Compound; Symmetry; System; Theory; Remark; Result
Sr6CaHf(BO3)6; R-3; substitutional Be on the B site (Be_B), in the growth limit that most favours this defect; r2SCAN with HSE06 band edges; -; "formation energy at the VBM for charge state +1 1.03 eV; formation energy at the VBM for charge state 0 2.33 eV; formation energy at the VBM for charge state -1 3.76 eV"
Cu2InGaO4; P-3m1; substitutional Mg on the Cu site (Mg_Cu), in the growth limit that most favours this defect; r2SCAN with HSE06 band edges; -; "formation energy at the VBM for charge state +1 1.28 eV; formation energy at the VBM for charge state 0 3.07 eV"
Hg2GeSiAs4; I-4; Li on Hg's site, site 2c at 0 0.5 0.25, in the growth that favours it most; r2SCAN+rVV10 with HSE06 band edges; -; "formation energy at the VBM for charge state 0 0.12 eV; formation energy at the VBM for charge state -1 0.16 eV"
Ag3NbS4; P-43m; substitutional Sr on the Ag site (Sr_Ag), in the growth limit that most favours this defect; r2SCAN+rVV10 with HSE06 band edges; further charges may be stable; "formation energy at the VBM for charge state +1 0.36 eV; formation energy at the VBM for charge state -1 5.13 eV"